crystal & symmetry & method & result \\
\hline
ZrTa$_{4}$Ir$_{5}$ & P4/mmm, #123 & r2SCAN & unscreened Drude plasma energy 6.59 eV; smallest eigenvalue of the unscreened plasma frequency tensor 5.86 eV; energy of the lowest plasmon mode 14.20 eV; α$_{s}$ (opaque sample) 39 %; daylight transmission at 10 nm thickness 19 %; spectral width of the indefinite-permittivity range 0.00 eV \\
omega-tungsten diboride & - & r2SCAN & average phonon frequency of the W atoms 167 cm^-1; average phonon frequency of the B atoms 637 cm^-1 \\